{"formula": "Sn2SiGe5", "sg": "Cm", "xc": "PBEsol", "unit cell volume [Å³]": 401.9, "number of atoms in the cell": 16, "volume per atom [Å³]": 25.12}
{"formula": "Ti2MnB2", "sg": "Cmmm", "xc": "PBEsol", "unit-cell volume [Å³]": 102.2, "number of formula units Z": 2}